DFT results

Within r²SCAN, Rb2CuAuF6 (I4/mmm) is found to have a quadrupole coupling size (Cu) of 80.1 MHz and a highest NQR line (Cu) of 40.5 MHz.

Within r²SCAN, La2Mg3Co2Al (Cm) is found to have an interband ε2 (3 eV) of 13 and an interband ε2 (5 eV) of 5.5.